DFT results

| formula | symmetry | case | method | result |
|---|---|---|---|---|
| KO₈PrS₂(0 1 0) surface | #2 | terminated by O over O and K | r²SCAN | surface relaxation Δz of the outer O atoms (relative to the slab center, outward positive) -0.10 Å |
| Ga₄Y₃Zn₄(1 2 1) surface | #71 | terminated by Zn over Ga | r²SCAN | surface relaxation Δz of the outer Zn atoms (relative to the slab center, outward positive) -0.20 Å |
| Al₈Mo₃(1 1 3) surface | #12 | terminated by Mo over MoAl₈ | r²SCAN | surface relaxation Δz of the outer Mo atoms (relative to the slab center, outward positive) -0.58 Å |
| Ca₃Ga₂P₄(1 1 0) surface | #15 | terminated by Ca over P | r²SCAN | surface relaxation Δz of the outer Ca atoms (relative to the slab center, outward positive) -0.20 Å |
| K2PbCr2O8 | R-3m | (01-12) surface, ending in O over K | r²SCAN | surface relaxation Δz of the outer O atoms (relative to the slab center, outward positive) 0.08 Å |
| LaRhSn₂(0 0 1) surface | #63 | terminated by LaRhSn₂ over LaRhSn₂ | r²SCAN | surface relaxation Δz of the outer La atoms (relative to the slab center, outward positive) -0.29 Å; surface relaxation Δz of the outer Rh atoms (relative to the slab center, outward positive) -0.18 Å; surface relaxation Δz of the outer Sn atoms (relative to the slab center, outward positive) 0.15 Å |
| GeTe₂ (germanium ditelluride) | #15 | (1 1 0) facet, terminated by Te over Te and 2 Ge | r2SCAN+rVV10 | surface relaxation Δz of the outer Te atoms (relative to the slab center, outward positive) -0.04 Å |
| La₂N₃Rh(1 0 1) surface | #71 | terminated by La over N | r²SCAN | surface relaxation Δz of the outer La atoms (relative to the slab center, outward positive) -0.18 Å |
| Co₃Ga₂La(202̄1) surface | #191 | terminated by a half layer of Ga over 2 Co | r²SCAN | surface relaxation Δz of the outer Ga atoms (relative to the slab center, outward positive) 0.07 Å |
| AsCs₃Se₄(0 1 1) surface | #62 | terminated by a half layer of Se over Se | r2SCAN+rVV10 | surface relaxation Δz of the outer Se atoms (relative to the slab center, outward positive) 0.10 Å |
| Y2Sc4Ge3O2 | I4/mmm | (101) surface, ending in ScO over Y | r²SCAN | surface relaxation Δz of the outer O atoms (relative to the slab center, outward positive) -0.05 Å; surface relaxation Δz of the outer Sc atoms (relative to the slab center, outward positive) -0.07 Å |
| Y5Sn3 | P63/mcm | (0001) surface, ending in half a plane of Y over Y3Sn3 | r²SCAN | surface relaxation Δz of the outer Y atoms (relative to the slab center, outward positive) -0.11 Å |